[DFT (r2SCAN)] NiRh9Ir2 (P4/mmm): average volume per atom = 14 Å3/atom
[r²SCAN+rVV10 shifted to the HSE06 gap] K3Dy2TmSe6 (C2/m) (remark: 4f levels left out): absorption threshold for vertical transitions at α = 1 μm⁻¹ = 3.58 eV, calculated absorption onset energy minus bandgap = 0.85 eV, absorption threshold for vertical transitions at α = 10 μm⁻¹ = 3.67 eV, optical absorption coefficient for vertical transitions at a wavelength of 589 nm = 0.00 per μm, η_max of an ideal 0.5 μm thick solar cell (direct transitions only) = 0.7 %
[WC] Sc3Ru2Fe (P4/mmm): DOS within ~0.4 eV of E_F = 0.994 states/eV per atom, DOS spin polarization near E_F = -42.13 %, highest spin moment of any atom = 1.712 μ_B
[DFT (r2SCAN)] Sr2MgCu2 (P4/mbm): Sr 4d partial density of states at the Fermi level per eV per Sr atom = 0.80, Cu 3d partial density of states at the Fermi level per eV per Cu atom = 0.053